formula; symmetry; functional; remark; result
InGa4NAs4; R3m; PET-MAD-S 1.6 (machine-learned potential); -; unit cell volume (hexagonal axes, Z = 3) 636.5 Å³
TiCu; Pmma; LDA; doubtful: it relaxed to a cell whose proportions differ from the given one's by over 8%; "unit cell volume 52.50 Å³; number of atoms in the cell 4"
GaAl5V4; P-1; PET-MAD-S 1.6 (machine-learned potential); -; "unit cell volume 144.2 Å³; number of formula units Z 1; volume per atom 14.42 Å³"
NbTaSi; Fmmm; optB88-vdW; -; "unit cell volume 392.8 Å³; number of formula units Z 8"
CrTa17N9; Cm; r2SCAN; -; "unit cell volume 710.6 Å³; number of atoms in the cell 54"
Ra(ClO2)2; C2/m; r2SCAN; -; "unit cell volume (Z = 2) 259.1 Å³; volume per atom 18.51 Å³"
TiAg2K2S4; P4_2/mcm; r²SCAN+rVV10; -; "unit cell volume 442.3 Å³; number of formula units Z 2"
In3Cu; I4/mmm; PBEsol; -; "unit cell volume (Z = 2) 166.4 Å³; volume per atom 20.80 Å³"
Ni2ZnAsO6; P1; r²SCAN+U; -; unit cell volume (10 atoms) 96.60 Å³
AlZnCa; C2/m; GAM; -; "unit cell volume 254.0 Å³; number of atoms in the cell 12"
Ba2SeTe; P4/mmm; PBEsol; -; "unit cell volume 154.5 Å³; number of formula units Z 1; volume per atom 38.63 Å³"
ScGa2InN4; P3m1; PBE; -; "unit cell volume 108.5 Å³; number of formula units Z 1"
IrTa7; Pm-3; r2SCAN; -; "unit cell volume 141.1 Å³; number of atoms in the cell 8"
W3ReSe7Te; P3m1; HSE06+D3(BJ); -; unit cell volume (12 atoms) 230.5 Å³
Ag2Ga; P-62m; r2SCAN; -; unit cell volume (9 atoms) 150.9 Å³
Tl2Hg4PdRh3; I4/mcm; r2SCAN; -; "unit cell volume 787.6 Å³; number of formula units Z 4"
SnPb2SSe2; Imm2; r2SCAN; -; "unit cell volume 335.8 Å³; number of formula units Z 2"
Ru2TiTa; P4/mmm; PBEsol; -; "unit cell volume 59.34 Å³; number of formula units Z 1; volume per atom 14.84 Å³"
Ni2CoFe; Pmm2; PBE; -; unit cell volume (4 atoms) 44.42 Å³
Co2RhIr5Zr8; Cm; r2SCAN; -; unit cell volume (Z = 2) 569.8 Å³
HgBr2; R-3m; r²SCAN+D4; -; "unit cell volume (hexagonal axes, Z = 3) 291.2 Å³; volume per atom 32.35 Å³"
RbBTiO4; F-43m; SCAN; -; "unit cell volume 429.5 Å³; number of formula units Z 4"
Pd2LaP2; I4/mmm; PBE; -; unit cell volume (10 atoms) 177.9 Å³
ZnLaCa; I4mm; PBEsol; -; "unit cell volume 173.9 Å³; number of atoms in the cell 6"